[PET-OMat-S (machine-learned potential)] CaFe2Si2 (Fmmm) (remark: doubtful: it relaxed to a cell whose proportions differ from the given one's by over 8%): cell volume V (20 atoms) = 307.7 Å³
[r²SCAN+U] vanadium(III) oxyfluoride (VOF) (#40): volume of the conventional unit cell = 528.0 Å³, number of atoms in the cell = 48
[rev-vdW-DF2] CdSn₃O₄ (#8): cell volume (Z = 2) = 264.2 Å³
[PBE] Cu₂NbBiO₆ (#148): unit cell volume (hexagonal axes, 30 atoms) = 394.5 Å³
[HSE06] Na₃Sc₂AlSb₃H₃ (#146): unit cell volume (hexagonal axes) = 805.6 Å³, number of atoms in the cell = 36
[r²SCAN] LiLa₂O₂(AsO₄) (#5): unit-cell volume (Z = 2) = 279.8 Å³
[r²SCAN+rVV10] Y3InN2 (P63/mmc): conventional cell volume (12 atoms) = 225.2 Å³, volume per atom = 18.77 Å³
[PET-OMat-S (machine-learned potential)] Y₂Pd₆B (#166) (remark: doubtful): volume of the unit cell (hexagonal axes) = 445.7 Å³, number of atoms in the cell = 27, volume per atom = 16.51 Å³